Simulation summary

Calculations on a film of ScAuSn(110) on Sr2TiO4(001) with r²SCAN+rVV10 with HSE06 band edges yield a valence band discontinuity ΔEv (positive if higher in ScAuSn) of 3.80 eV and a conduction band discontinuity ΔEc (positive if higher in ScAuSn) of 0.42 eV.
Calculations on a film of TiO2(101) [I41/amd] on InAs(110) with r²SCAN+rVV10 with HSE06 band edges yield a valence band discontinuity ΔEv (positive if higher in TiO2) of -3.04 eV and a conduction band discontinuity ΔEc (positive if higher in TiO2) of 0.26 eV.
Calculations on a film of rhombohedral Ga2O3(01-12) on 4H SiC(11-20) with r²SCAN+rVV10 with HSE06 band edges yield a valence band discontinuity ΔEv (positive if higher in Ga2O3) of -2.31 eV and a conduction band discontinuity ΔEc (positive if higher in Ga2O3) of -0.82 eV.
With DFT-HSE06, we obtain for a film of AlInAs2(112) [zincblende (110)] on Ge(110), fit 2 (remark: not checked against measurements) a valence band discontinuity ΔEv (positive if higher in AlInAs2) of -0.67 eV and a conduction band discontinuity ΔEc (positive if higher in AlInAs2) of 0.03 eV.
With r²SCAN+rVV10 with HSE06 band edges, we obtain for a film of MgS(100) on Ta3I7(001) a valence band discontinuity ΔEv (positive if higher in MgS) of -0.0552 eV and a conduction band discontinuity ΔEc (positive if higher in MgS) of 2.54 eV.
With r²SCAN+rVV10 with HSE06 band edges, we obtain for R-3m Sr3V2O8(0001) on Pn-3m SiC2N4(111) a valence band discontinuity ΔEv (positive if higher in Sr3V2O8) of -1.60 eV and a conduction band discontinuity ΔEc (positive if higher in Sr3V2O8) of -1.93 eV.
Calculations on a film of hexagonal GaN(11-20) on GdTaO4(001) with r²SCAN+rVV10 with HSE06 band edges (remark: 4f levels left out) yield a valence band discontinuity ΔEv (positive if higher in GaN) of 1.40 eV and a conduction band discontinuity ΔEc (positive if higher in GaN) of -1.01 eV.
Calculations on F-43m BAs(110) on F-43m GaSb(110) with r²SCAN+rVV10 with HSE06 band edges yield a valence band discontinuity ΔEv (positive if higher in BAs) of -0.33 eV and a conduction band discontinuity ΔEc (positive if higher in BAs) of 0.81 eV.
With r²SCAN+rVV10 with HSE06 band edges, we obtain for a film of KCl(100) on FeGa3(001) a valence band discontinuity ΔEv (positive if higher in KCl) of -3.57 eV and a conduction band discontinuity ΔEc (positive if higher in KCl) of 2.10 eV.
Calculations on a film of Ca3Ti2O7(100) on Ag2ZnSnS4(001) with r²SCAN+rVV10 with HSE06 band edges yield a valence band discontinuity ΔEv (positive if higher in Ca3Ti2O7) of -1.15 eV and a conduction band discontinuity ΔEc (positive if higher in Ca3Ti2O7) of 1.56 eV.
Calculations on Pm-3m BaSnO3(110) on R-3m BaGeF6(01-12) with r²SCAN+rVV10 with HSE06 band edges yield a valence band discontinuity ΔEv (positive if higher in BaSnO3) of 3.07 eV and a conduction band discontinuity ΔEc (positive if higher in BaSnO3) of -2.90 eV.
With r²SCAN+rVV10 with HSE06 band edges, we obtain for a film of V2O5(001) on TbAsO4(100) (remark: 4f levels left out) a valence band discontinuity ΔEv (positive if higher in V2O5) of -1.38 eV and a conduction band discontinuity ΔEc (positive if higher in V2O5) of -4.54 eV.